{"formula": "TaMnNi2", "sg": "I4/mmm", "xc": "MS-B86bl", "magnetic moment per formula unit [μB]": 2.66}
{"formula": "SnIF", "sg": "Pmn21", "xc": "r2SCAN+rVV10", "net moment [μB/formula unit]": 0.00}
{"formula": "ZnSc2Se4", "sg": "Fd-3m", "xc": "DFT (r2SCAN)", "net moment per formula unit [μB]": 0.00}
{"formula": "orthorhombic Mo2N3Y", "sg": "Cmmm", "xc": "DFT (r2SCAN)", "total spin moment per formula unit [μB]": 0.00}